Calculated properties

formula & method & formation energy difference (RPA − DFT) [eV per atom] \\
\hline
C15 Al$_2$La & derived from ABINIT (r2SCAN) and from the RPA on formation and cohesion (on r2SCAN's orbitals) & 0.006 \\